## cubic TiC(100) deposited on C-type Lu₂Si₂O₇(110)
r2SCAN+rVV10 results
shortest interatomic distance across the interface: 2.08 Å
interface dipole Δ: 0.09 eV